DFT results

CrGa (space group R-3m) by DFT (r2SCAN) → elastic constant (C11) 178 GPa, elastic constant (C12) 52.1 GPa, elastic constant (C13) 44.2 GPa, elastic constant (C33) 167 GPa, elastic constant (C44) 53.4 GPa, elastic constant (C14) -10.5 GPa
GaIrSe3 (space group P21/m) by r2SCAN+rVV10 → elastic constant (C11) 107 GPa, elastic constant (C12) 37.4 GPa, elastic constant (C13) 19.2 GPa, elastic constant (C22) 144 GPa, elastic constant (C23) 15.5 GPa, elastic constant (C33) 35.8 GPa
C18H24N4O8S2 (space group P-1) by r2SCAN+rVV10 → elastic constant (C24) 4.3 GPa, elastic constant (C25) -3.2 GPa, elastic constant (C26) -0.9 GPa, elastic constant (C34) 2.4 GPa, elastic constant (C35) -6.3 GPa, elastic constant (C36) -7.2 GPa
PdP2 (space group C2/c) by DFT (r2SCAN) → elastic constant (C44) 98.0 GPa, elastic constant (C55) 101 GPa, elastic constant (C66) 42.3 GPa, elastic constant (C15) -40.2 GPa, elastic constant (C25) -7.2 GPa, elastic constant (C35) -63.5 GPa
MgZrGaAl (space group Pmmm) by DFT (r2SCAN) → elastic constant (C11) 186 GPa, elastic constant (C12) 51.3 GPa, elastic constant (C13) 58.4 GPa, elastic constant (C22) 181 GPa, elastic constant (C23) 32.6 GPa, elastic constant (C33) 181 GPa
CaRhTeO6 (space group P312) by DFT (r2SCAN) → elastic constant (C11) 254 GPa, elastic constant (C12) 118 GPa, elastic constant (C13) 64.6 GPa, elastic constant (C33) 115 GPa, elastic constant (C44) 48.4 GPa, elastic constant (C15) -10.9 GPa
Ca3Ag2Zn4 (space group C2/m) by DFT (r2SCAN) → elastic constant (C44) 20.0 GPa, elastic constant (C55) 15.4 GPa, elastic constant (C66) 20.2 GPa, elastic constant (C15) -9.7 GPa, elastic constant (C25) -10.5 GPa, elastic constant (C35) -10.1 GPa
SrGa2Ge2O8 (space group P21/c) by DFT (r2SCAN) → elastic constant (C46) -2.6 GPa